| crystal | symmetry | method | result |
|---|---|---|---|
| tetragonal In2Cd4ZnS8 | I-4m2 | PET-OMAD-S (machine-learned potential) | elastic stiffness coefficient c44 28.27 GPa; highest zone-center phonon frequency of the computed cell 323.8 cm^-1; formation energy referenced to the I-4m2 phases of Zn5In2S8 and Cd5In2S8 3.993 meV atom⁻¹; VRH Poisson's ratio 0.320; longitudinal acoustic velocity (polycrystalline average) 3.934 km s⁻¹; transverse acoustic velocity vT in polycrystalline form 2.025 km s⁻¹ |
| Rb2PtBr4 | I4/mmm | r2SCAN+rVV10 | mean Bader charge on rubidium atoms 0.85 e; mean Bader charge on platinum atoms 0.30 e; mean Bader charge on bromine atoms -0.50 e |
| orthorhombic IrCa3N3 | Cmcm | DFT (r2SCAN) | 1D u_rms(Ca) at 0 K 0.048 Å; 1D u_rms(Ir) at 0 K 0.029 Å; 1D u_rms(N) at 0 K 0.059 Å |
| TaON(100) on ferroelectric orthorhombic HfO2(100) | - | r2SCAN+rVV10 | work of interfacial separation 2.84 J/m^2; minimum distance across the interface d_min 1.94 Å; interface dipole barrier 0.26 eV |